First-principles data

Crystal, Space group, Theory, Remark, Result
InGa5Sb6, R3, SevenNet-0 (machine-learned potential), -, unit cell volume (hexagonal axes) 1119 Å³; number of formula units Z 3
YBr3, Pm-3m, DFT-PBEsol, -, cell volume V 167.3 Å³; number of atoms in the cell 4
trigonal V4Au2C3 (vanadium gold carbide), "P-3m1, no. 164", DFT (r2SCAN), -, cell volume V (Z = 1) 102.4 Å³
monoclinic LaCoC2 (lanthanum cobalt carbide), "Cc, no. 9", DFT (r2SCAN), -, cell volume (Z = 4) 216.0 Å³
MgZn2Cl6, I212121, r²SCAN+rVV10, -, unit cell volume (36 atoms) 895.3 Å³; volume per atom 24.87 Å³
fluorite-type BaF2, -, MS2, -, volume of the conventional unit cell 236.8 Å³; number of atoms in the cell 12; volume per atom 19.73 Å³
trigonal Cu-In-Sn-Bi compound CuIn2SnBi, "P3m1, no. 156", MACE-MPA-0 (machine-learned potential), -, volume of the unit cell (5 atoms) 133.0 Å³
VTlF3, Pm-3m, DFT (r2SCAN), -, unit cell volume (Z = 1) 73.01 Å³
monoclinic AsO16Sb3Y4, "C2, no. 5", DFT (r2SCAN), -, volume of the conventional unit cell (48 atoms) 595.2 Å³; volume per atom 12.40 Å³
monoclinic LiCu9Fe10O20 (lithium copper iron oxide), "P2/m, no. 10", r²SCAN+U, -, cell volume V (40 atoms) 457.6 Å³; volume per atom 11.44 Å³
CaCl2-type O2Ru, -, r²SCAN+rVV10, -, unit cell volume (Z = 2) 62.37 Å³
monoclinic Ir-Ag-Cu-Al compound IrAg2Cu2Al5, "Cm, no. 8", DFT-PBEsol, -, volume of the unit cell 305.9 Å³; number of atoms in the cell 20
Tl2HgSnI4, C2/m, r²SCAN+rVV10, -, cell volume (Z = 2) 603.7 Å³
orthorhombic NaO8 (sodium oxide), "F222, no. 22", hybrid DFT (HSE06), doubtful: it relaxed to a cell whose proportions differ from the given one's by over 8%, volume of the conventional unit cell (36 atoms) 467.2 Å³; volume per atom 12.98 Å³
orthorhombic CaInNaPbSe4, "Imma, no. 74", DFT (r2SCAN), -, volume of the conventional unit cell (32 atoms) 821.4 Å³
cubic Eu-Hg-Cd compound Eu2HgCd, "Fm-3m, no. 225", PET-OMat-S (machine-learned potential), -, unit cell volume 480.6 Å³; number of formula units Z 4
trigonal Mn-Ni-Pt compound Mn2NiPt9, "P-3m1, no. 164", PET-OMat-S (machine-learned potential), -, cell volume (12 atoms) 179.2 Å³
orthorhombic EuRuIrGe2 (europium ruthenium iridium germanide), "F222, no. 22", MACE-MPA-0 (machine-learned potential), -, volume of the conventional unit cell 382.0 Å³; number of formula units Z 4
tetragonal HfN8Si5, "I-4, no. 82", PET-MAD-S 1.6 (machine-learned potential), -, unit cell volume (Z = 2) 292.7 Å³; volume per atom 10.45 Å³
orthorhombic CsHoZnTe3 (cesium holmium zinc telluride), "Cmcm, no. 63", rVV10, -, unit cell volume (24 atoms) 870.2 Å³
orthorhombic Re3Be2Si4 (rhenium beryllium silicide), "Fddd, no. 70", DFT-PBE, -, unit cell volume (72 atoms) 888.5 Å³
Li2KAgF4, I-4, DFT (LDA), doubtful: it relaxed to a cell whose proportions differ from the given one's by over 8%, unit-cell volume (16 atoms) 195.7 Å³
Cs3As5O9, P31m, MACE-MPA-0 (machine-learned potential), -, cell volume 420.3 Å³; number of atoms in the cell 17
monoclinic AsCsH2O4, "P21/m, no. 11", MACE-MPA-0 (machine-learned potential), -, conventional cell volume (Z = 2) 267.0 Å³
rhombohedral KCoS2 (potassium cobalt sulfide), "R3m, no. 160", PET-OMat-S (machine-learned potential), -, "conventional cell volume (hexagonal axes, Z = 3) 224.3 Å³; volume per atom 18.69 Å³"
monoclinic AsCa2LiS4Y2, "C2/m, no. 12", r²SCAN+rVV10, -, unit-cell volume 449.0 Å³; number of formula units Z 2
monoclinic PdSnF8 (palladium tin fluoride), "C2/m, no. 12", r²SCAN+rVV10, -, unit-cell volume 248.6 Å³; number of formula units Z 2
tetragonal La-Ag-Ga compound LaAgGa3, "I-4m2, no. 119", DFT (r2SCAN), -, volume of the unit cell (10 atoms) 204.3 Å³
trigonal TlZnRhI6 (thallium zinc rhodium iodide), "P312, no. 149", PET-MAD-S 1.6 (machine-learned potential), -, unit cell volume 344.5 Å³; number of atoms in the cell 9
hexagonal TaMn6Si6 (tantalum manganese silicide), "P6/mmm, no. 191", DFT (r2SCAN), -, unit-cell volume (Z = 1) 164.2 Å³
GaAlN2, P4/mmm, PET-MAD-S 1.6+D3(BJ) (machine-learned potential), -, volume of the unit cell 34.88 Å³; number of atoms in the cell 4
C26H28O4, P-1, r²SCAN+rVV10, -, volume of the unit cell (58 atoms) 511.0 Å³